Simulation summary

compound, symmetry, case, theory, result
M-LiTa3O8, -, at 300 kelvin, r2SCAN, frequency at 50% cumulative lattice thermal conductivity 53 cm^-1; frequency at 90% cumulative lattice thermal conductivity 165 cm^-1
α-copper gallium oxide, -, "oxygen interstitial (O_{i}), growth conditions giving the lowest defect formation energy", r2SCAN with HSE06 band edges, E_form (EF at midgap) 1.63 eV
Hf3Si3N8, C2, +0.5% biaxial strain in the (001) plane, HSE06@PBE, calculated direct band gap 3.112 eV
barium yttrium fluoride (BaYF5), "C2/c, no. 15", -, r2SCAN, Ba root mean square displacement (1D RMSD) at 298 K 0.091 Å; Y root mean square displacement (1D RMSD) at 298 K 0.076 Å; F root mean square displacement (1D RMSD) at 298 K 0.110 Å